At the r2SCAN+rVV10 level, RbTaSBr4 (space group No. 5) shows a bulk over shear modulus of 1.77, a longitudinal sound speed of 2.34 km/s, a transverse sound speed of 1.33 km/s, a mean sound speed of 1.48 km/s, a Debye temperature of 141 K and a minimum lattice thermal conductivity of 0.29 W/(m K).

According to r2SCAN+rVV10, C2/c PrNbO4(110) on Cmcm KCuO2(110) has a work of separation of 1.11 J/m², a shortest distance across of 2.56 Å and an interface dipole of 1.61 eV.

According to DFT-r2SCAN, Ti10Si3Sb3 (space group No. 189) has a mean interband ε2 from 800 to 2500 nm of 36.

According to r2SCAN+U+rVV10, RbYCoCl6 (space group No. 5) has an energy above hull of 42 meV/atom and a density of 2.74 g/cm³.

According to HSE06 + spin-orbit coupling, hole-type charge carriers in Na2MgSi5O12 (space group No. 13) (remark: The holes are so heavy that they may hop rather than move in bands, which the calculation assumes) has a Seebeck coefficient at 600 K (doping 1e+18 per cm³) of 825 μV/K, a Seebeck coefficient at 600 K (doping 1e+19 per cm³) of 627 μV/K, a Seebeck coefficient at 600 K (doping 1e+20 per cm³) of 429 μV/K and a Seebeck coefficient at 600 K (doping 1e+21 per cm³) of 233 μV/K.

According to DFT-r2SCAN, Ta3RuAl2C (space group No. 227) has a formation energy of -0.7 eV per atom.

At the r2SCAN+U level, La2MnO6 (space group No. 15) (at T = 300 K) shows a median free path (heat carriers) of 20 nm, a median speed (heat carriers) of 2.5 km/s and a median lifetime (heat carriers) of 6.9 ps.

According to DFT-HSE06, GaV2O6 (space group No. 8) has an electronic permittivity of 4.26, a refractive index of 2.06, a birefringence of 0.123, a reflectance below the gap of 0.121 and an electronic polarisability of 13.9 Å³ per formula unit.